{"formula": "O6 Os1 Pb1 Sc1 Sr1", "sg": "Cm, No. 8", "xc": "DFT (r2SCAN)", "maximum local magnetic moment [Bohr magnetons]": 1.30, "magnetic polarization J [T]": 0.00, "energy advantage of parallel spin alignment over the best alternative arrangement [meV per magnetic atom]": -77}
{"formula": "Hf2SeS3", "sg": "P3m1", "xc": "DFT (LDA)", "formation energy [eV/atom]": -1.54}
{"formula": "sulvanite-type copper tantalum sulfide", "xc": "hybrid DFT (HSE06)", "mean atomic volume [A^3/atom]": 21.7}
{"formula": "Br4 Cu2 Hg1", "sg": "I-42m, No. 121", "xc": "hybrid DFT (HSE06)", "calculated direct gap E_g^dir [eV]": 1.51}